{"formula": "triclinic perovskite BiNiO3", "case": "V_Bi^{0}, site 2i at 0.01 0.45 0.23, Bi-rich", "xc": "r2SCAN+U", "change of net moment [μB]": 1}
{"formula": "CaMoO5Si", "sg": "C2/c", "case": "V_Si^{0}, Si-rich", "xc": "r2SCAN+U", "change of net moment [μB]": 0.0}
{"formula": "MgGeAs2", "sg": "I-42d", "case": "neutral Ge vacancy, Ge-rich", "xc": "DFT (r2SCAN)", "remark": "ends as As on Ge's site beside a vacancy of As", "change of net moment [μB]": 0.0}
{"formula": "ordered Mg0.75Zn0.25Te", "sg": "P-43m", "case": "V_Mg^{0}, Mg-rich", "xc": "r2SCAN+rVV10", "change of net moment [μB]": 0.0}
{"formula": "beta-AgGaO2", "case": "V_Ga^{0}, Ga-rich", "xc": "DFT (r2SCAN)", "remark": "ends as Ag on Ga's site beside a vacancy of Ag", "change of net moment [μB]": 1}
{"formula": "Ba2CrO4", "sg": "Pnma", "case": "V_Ba^{0}, site 4c at 0.35 0.25 0.93, Ba-rich", "xc": "r2SCAN+U", "change of net moment [μB]": 0.0}
{"formula": "corundum-type Cr2O3", "case": "V_Cr^{0}, Cr-rich", "xc": "r2SCAN+U", "change of net moment [μB]": 0.0}
{"formula": "ordered In0.5Ga1.5O3", "sg": "P-1", "case": "V_In^{0}, In-rich", "xc": "DFT (r2SCAN)", "change of net moment [μB]": 3}
{"formula": "CrF6Nb", "sg": "I4/mmm", "case": "V_F^{0}, site 4e at 0 0 0.28, F-rich", "xc": "r2SCAN+U", "change of net moment [μB]": 1}
{"formula": "Ba3N4W", "sg": "Pbca", "case": "V_W^{0}, W-rich", "xc": "DFT (r2SCAN)", "change of net moment [μB]": 0.0}
{"formula": "Heusler CrRu2Sn", "case": "V_Sn^{0}, Sn-rich", "xc": "DFT (r2SCAN)", "remark": "ends as Ru on Sn's site beside a vacancy of Ru", "change of net moment [μB]": 2.4}
{"formula": "BiCa2O6Sc", "sg": "P21/c", "case": "V_Ca^{0}, Ca-rich", "xc": "DFT (r2SCAN)", "change of net moment [μB]": 0.0}